[r2SCAN meta-GGA] InPdPtSc (Imm2, no. 44): volume of the unit cell = 139.6 Å³, number of formula units Z = 2, volume per atom = 17.45 Å³
[DFT (PBE)] MnP-type nickel germanide: volume of the unit cell (Z = 4) = 109.9 Å³, volume per atom = 13.74 Å³
[optB88-vdW] elpasolite Cs2LiYCl6 (Fm-3m): volume of the unit cell (40 atoms) = 1142 Å³
[r2SCAN meta-GGA] Ga₂BN₂As (Imm2, no. 44): volume of the unit cell = 145.9 Å³, number of atoms in the cell = 12
[PET-OMat-S (machine-learned potential)] Ga₃InSb₄ (Amm2, no. 38): volume of the unit cell = 506.6 Å³, number of atoms in the cell = 16, volume per atom = 31.66 Å³
[r2SCAN meta-GGA] La₅SiTe₄ (I4/m, no. 87): volume of the unit cell = 673.2 Å³, number of atoms in the cell = 20
[r2SCAN+rVV10] PtCuAgS₂ (P-4m2, no. 115): volume of the unit cell = 1407 Å³, number of atoms in the cell = 80, volume per atom = 17.59 Å³
[DFT-LDA] GaAu₂Y₃ (P4/mmm, no. 123): volume of the unit cell (Z = 1) = 129.6 Å³
[r2SCAN meta-GGA] c-zirconium oxide: volume of the unit cell (12 atoms) = 131.8 Å³
[PBEsol+D3(BJ)] SrSnO₃ (strontium stannate) (Cmcm, no. 63): volume of the unit cell (20 atoms) = 258.9 Å³, volume per atom = 12.95 Å³
[PBE+D3] Au₂Sc (I4/mmm, no. 139): volume of the unit cell (Z = 2) = 107.7 Å³
[r2SCAN+rVV10] Sr3Pd2 (I4/mmm): volume of the unit cell (10 atoms) = 303.9 Å³
[rev-vdW-DF2] TiBaCs₂Se₅ (P2₁2₁2₁, no. 19): volume of the unit cell = 1139 Å³, number of atoms in the cell = 36
[r2SCAN meta-GGA] CrNaCsO₄ (P3, no. 143): volume of the unit cell (Z = 2) = 244.9 Å³
[r2SCAN+D3(BJ)-ATM] AlIn₃GaN₅ (R3m, no. 160): volume of the unit cell (hexagonal axes, 30 atoms) = 407.5 Å³
[PET-OMat-S (machine-learned potential)] Fe2P-type Pd₂Ge: volume of the unit cell (Z = 3) = 138.6 Å³
[HSE06 hybrid DFT] AgCd2InS4 (Pmn21): volume of the unit cell (16 atoms) = 402.9 Å³, volume per atom = 25.18 Å³
[r2SCAN meta-GGA] AlB₃P₄ (Cm, no. 8): volume of the unit cell = 220.6 Å³, number of formula units Z = 2, volume per atom = 13.79 Å³
[DFT (PBEsol)] SnAuCu (R-3m, no. 166): volume of the unit cell (hexagonal axes) = 336.9 Å³, number of atoms in the cell = 18
[MACE-MPA-0 (machine-learned potential)] SnWS₃Se (Imm2, no. 44): volume of the unit cell (24 atoms) = 551.1 Å³, volume per atom = 22.96 Å³
[r2SCAN+D3(BJ)-ATM+SOC] CdYGe (P6₃/mmc, no. 194): volume of the unit cell (Z = 2) = 131.1 Å³
[DFT (PBEsol)] Sr₂MgMoO₆ (strontium magnesium molybdate) (P-1, no. 2): volume of the unit cell = 121.6 Å³, number of atoms in the cell = 10
[r2SCAN+rVV10] BiSc3Te2 (R-3m): volume of the unit cell (hexagonal axes) = 466.0 Å³, number of formula units Z = 3, volume per atom = 25.89 Å³
[r2SCAN meta-GGA] Al₄CS₄ (I-4, no. 82): volume of the unit cell = 330.7 Å³, number of atoms in the cell = 18